Crystal; Space group; Functional; Result
ScGeSe3; No. 148; HSE06+D3; "unit cell volume (hexagonal axes) 703.8 Å³; number of atoms in the cell 30"
Zr3GeP; No. 63; LDA; "cell volume 379.2 Å³; number of formula units Z 4; volume per atom 18.96 Å³"